Computed values

formula  symmetry  method  remark  result
TiTaC  C2/m  r2SCAN meta-GGA  -  E_above_hull 44 meV per atom; E_coh per atom 7.44 eV atom⁻¹; D(E_F) 0.48 per eV per atom; Sommerfeld parameter γ from the bare DOS at E_F 3.36 mJ/(mol K²); mass per unit volume 9.95 g/cm^3; formation energy with SOC -0.692 eV atom⁻¹
NbNi2Zn  P4/mmm  r2SCAN meta-GGA  -  E_above_hull 46 meV per atom; E_coh per atom 4.52 eV atom⁻¹; D(E_F) 0.56 per eV per atom; Sommerfeld parameter γ from the bare DOS at E_F 5.24 mJ/(mol K²); mass per unit volume 8.94 g/cm^3
BaNi2Ga  P63/mmc  r2SCAN meta-GGA  -  E_above_hull 0.0 meV per atom; E_coh per atom 3.85 eV atom⁻¹; D(E_F) 0.53 per eV per atom; Sommerfeld parameter γ from the bare DOS at E_F 4.96 mJ/(mol K²); mass per unit volume 6.47 g/cm^3
ZrTa4Nb5  P4/mmm  r2SCAN meta-GGA  -  E_above_hull 40 meV per atom; E_coh per atom 6.93 eV atom⁻¹; D(E_F) 1.39 per eV per atom; Sommerfeld parameter γ from the bare DOS at E_F 32.8 mJ/(mol K²); mass per unit volume 11.49 g/cm^3; formation energy with SOC 0.034 eV atom⁻¹
Hf6PdSn  Pm-3  r2SCAN meta-GGA  -  E_above_hull 86 meV per atom; E_coh per atom 5.94 eV atom⁻¹; D(E_F) 1.03 per eV per atom; Sommerfeld parameter γ from the bare DOS at E_F 19.44 mJ/(mol K²); mass per unit volume 13.01 g/cm^3; formation energy with SOC -0.251 eV atom⁻¹
Ni5AsTe2  I4/mmm  r2SCAN+rVV10  -  E_above_hull 11 meV per atom; E_coh per atom 4.27 eV atom⁻¹; D(E_F) 0.64 per eV per atom; Sommerfeld parameter γ from the bare DOS at E_F 12.08 mJ/(mol K²); mass per unit volume 8.03 g/cm^3; formation energy with SOC -0.191 eV atom⁻¹
MgZr4In5  P4/mmm  r2SCAN meta-GGA  -  E_above_hull 50 meV per atom; E_coh per atom 4.01 eV atom⁻¹; D(E_F) 0.52 per eV per atom; Sommerfeld parameter γ from the bare DOS at E_F 12.4 mJ/(mol K²); mass per unit volume 7.26 g/cm^3
Sc2TeSe  P-6m2  r2SCAN meta-GGA  -  E_above_hull 66 meV per atom; E_coh per atom 4.76 eV atom⁻¹; D(E_F) 0.59 per eV per atom; Sommerfeld parameter γ from the bare DOS at E_F 5.52 mJ/(mol K²); mass per unit volume 5.33 g/cm^3; formation energy with SOC -1.539 eV atom⁻¹
Ag2PbIrCl8  P2/m  r2SCAN+rVV10  -  E_above_hull 36 meV per atom; E_coh per atom 3.15 eV atom⁻¹; D(E_F) 0.52 per eV per atom; Sommerfeld parameter γ from the bare DOS at E_F 14.8 mJ/(mol K²); mass per unit volume 5.17 g/cm^3; formation energy with SOC -0.840 eV atom⁻¹
La5YSe6  C2/m  r2SCAN+rVV10  -  E_above_hull 6 meV per atom; E_coh per atom 5.71 eV atom⁻¹; D(E_F) 0.61 per eV per atom; Sommerfeld parameter γ from the bare DOS at E_F 17.4 mJ/(mol K²); mass per unit volume 6.37 g/cm^3
Ta4GeP  P4/mcc  r2SCAN meta-GGA  -  E_above_hull 87 meV per atom; E_coh per atom 7.04 eV atom⁻¹; D(E_F) 0.53 per eV per atom; Sommerfeld parameter γ from the bare DOS at E_F 7.44 mJ/(mol K²); mass per unit volume 14.25 g/cm^3; formation energy with SOC -0.533 eV atom⁻¹
BaRhPdIn2  P4/nmm  r2SCAN meta-GGA  -  E_above_hull 33 meV per atom; E_coh per atom 3.86 eV atom⁻¹; D(E_F) 0.57 per eV per atom; Sommerfeld parameter γ from the bare DOS at E_F 6.65 mJ/(mol K²); mass per unit volume 7.91 g/cm^3
TaMnIr2  I4/mmm  r2SCAN meta-GGA  -  E_above_hull 0.0 meV per atom; E_coh per atom 6.99 eV atom⁻¹; D(E_F) 0.26 per eV per atom; Sommerfeld parameter γ from the bare DOS at E_F 2.48 mJ/(mol K²); mass per unit volume 17.09 g/cm^3; formation energy with SOC -0.635 eV atom⁻¹
Zr5BiP2  I4/mcm  r2SCAN meta-GGA  -  E_above_hull 0.0 meV per atom; E_coh per atom 5.76 eV atom⁻¹; D(E_F) 0.48 per eV per atom; Sommerfeld parameter γ from the bare DOS at E_F 8.96 mJ/(mol K²); mass per unit volume 7.57 g/cm^3; formation energy with SOC -1.055 eV atom⁻¹
Ba4Rh2Ag5  P2/m  r2SCAN meta-GGA  -  E_above_hull 96 meV per atom; E_coh per atom 3.20 eV atom⁻¹; D(E_F) 0.55 per eV per atom; Sommerfeld parameter γ from the bare DOS at E_F 14.3 mJ/(mol K²); mass per unit volume 7.00 g/cm^3
La4Ni3Ru  Pmm2  r2SCAN meta-GGA  -  E_above_hull 41 meV per atom; E_coh per atom 4.75 eV atom⁻¹; D(E_F) 0.72 per eV per atom; Sommerfeld parameter γ from the bare DOS at E_F 13.52 mJ/(mol K²); mass per unit volume 7.57 g/cm^3
Chevrel-phase MnMo6Se8  R-3  r2SCAN meta-GGA  -  E_above_hull 40 meV per atom; E_coh per atom 4.42 eV atom⁻¹; D(E_F) 0.39 per eV per atom; Sommerfeld parameter γ from the bare DOS at E_F 13.8 mJ/(mol K²); mass per unit volume 6.80 g/cm^3
Ti5CuSn3  P63/mcm  r2SCAN meta-GGA  -  E_above_hull 0.0 meV per atom; E_coh per atom 4.50 eV atom⁻¹; D(E_F) 0.64 per eV per atom; Sommerfeld parameter γ from the bare DOS at E_F 13.50 mJ/(mol K²); mass per unit volume 6.82 g/cm^3; formation energy with SOC -0.382 eV atom⁻¹
La4ScAg  P4/mmm  r2SCAN meta-GGA  -  E_above_hull 39 meV per atom; E_coh per atom 3.83 eV atom⁻¹; D(E_F) 0.93 per eV per atom; Sommerfeld parameter γ from the bare DOS at E_F 13.20 mJ/(mol K²); mass per unit volume 6.00 g/cm^3
Sc4CSe3  I4/mmm  r2SCAN meta-GGA  -  E_above_hull 113 meV per atom; E_coh per atom 5.43 eV atom⁻¹; D(E_F) 0.46 per eV per atom; Sommerfeld parameter γ from the bare DOS at E_F 8.72 mJ/(mol K²); mass per unit volume 4.74 g/cm^3
LiErSn  P63mc  r2SCAN meta-GGA  4f levels left out  E_above_hull 0.0 meV per atom; D(E_F) 0.18 per eV per atom; Sommerfeld parameter γ from the bare DOS at E_F 1.26 mJ/(mol K²); mass per unit volume 7.21 g/cm^3; formation energy with SOC -0.732 eV atom⁻¹
Mg4IrCu  I422  r2SCAN meta-GGA  -  E_above_hull 0.0 meV per atom; E_coh per atom 3.26 eV atom⁻¹; D(E_F) 0.18 per eV per atom; Sommerfeld parameter γ from the bare DOS at E_F 2.58 mJ/(mol K²); mass per unit volume 5.44 g/cm^3; formation energy with SOC -0.277 eV atom⁻¹
MgCuP  P-62m  r2SCAN meta-GGA  -  E_above_hull 9 meV per atom; E_coh per atom 3.50 eV atom⁻¹; D(E_F) 0.006 per eV per atom; Sommerfeld parameter γ from the bare DOS at E_F 0.045 mJ/(mol K²); mass per unit volume 4.51 g/cm^3
PrPt3B  P4mm  r2SCAN meta-GGA  4f levels left out  E_above_hull 0.0 meV per atom; D(E_F) 0.12 per eV per atom; Sommerfeld parameter γ from the bare DOS at E_F 1.40 mJ/(mol K²); mass per unit volume 14.75 g/cm^3; formation energy with SOC -0.901 eV atom⁻¹
Au5In  Cmmm  r2SCAN meta-GGA  -  E_above_hull 6 meV per atom; E_coh per atom 3.34 eV atom⁻¹; D(E_F) 0.29 per eV per atom; Sommerfeld parameter γ from the bare DOS at E_F 4.08 mJ/(mol K²); mass per unit volume 16.83 g/cm^3; formation energy with SOC -0.088 eV atom⁻¹
Pu2Br4F  R-3m  r2SCAN+rVV10  -  E_above_hull 25 meV per atom; E_coh per atom 4.36 eV atom⁻¹; D(E_F) 1.32 per eV per atom; Sommerfeld parameter γ from the bare DOS at E_F 21.84 mJ/(mol K²); mass per unit volume 6.97 g/cm^3; formation energy with SOC -2.254 eV atom⁻¹
Zr3SnS  Pnma  r2SCAN meta-GGA  -  E_above_hull 5 meV per atom; E_coh per atom 5.74 eV atom⁻¹; D(E_F) 0.41 per eV per atom; Sommerfeld parameter γ from the bare DOS at E_F 4.80 mJ/(mol K²); mass per unit volume 6.79 g/cm^3; formation energy with SOC -1.087 eV atom⁻¹
Sc2InS  R3m  r2SCAN meta-GGA  -  E_above_hull 55 meV per atom; E_coh per atom 4.64 eV atom⁻¹; D(E_F) 0.46 per eV per atom; Sommerfeld parameter γ from the bare DOS at E_F 4.36 mJ/(mol K²); mass per unit volume 4.68 g/cm^3
BaSrPd2Tl4  Amm2  r2SCAN meta-GGA  -  E_above_hull 3 meV per atom; E_coh per atom 3.04 eV atom⁻¹; D(E_F) 0.48 per eV per atom; Sommerfeld parameter γ from the bare DOS at E_F 8.96 mJ/(mol K²); mass per unit volume 9.71 g/cm^3; formation energy with SOC -0.526 eV atom⁻¹
Nb3Mo4  I4/mmm  r2SCAN meta-GGA  -  E_above_hull 2 meV per atom; E_coh per atom 6.10 eV atom⁻¹; D(E_F) 0.54 per eV per atom; Sommerfeld parameter γ from the bare DOS at E_F 8.89 mJ/(mol K²); mass per unit volume 9.50 g/cm^3
BaAg2InTe4  I-42m  r2SCAN+rVV10  -  E_above_hull 55 meV per atom; E_coh per atom 3.32 eV atom⁻¹; D(E_F) 0.43 per eV per atom; Sommerfeld parameter γ from the bare DOS at E_F 8.00 mJ/(mol K²); mass per unit volume 6.26 g/cm^3; formation energy with SOC -0.665 eV atom⁻¹
Ru3Rh  P-6m2  r2SCAN meta-GGA  -  E_above_hull 2 meV per atom; E_coh per atom 6.09 eV atom⁻¹; D(E_F) 0.79 per eV per atom; Sommerfeld parameter γ from the bare DOS at E_F 7.48 mJ/(mol K²); mass per unit volume 12.44 g/cm^3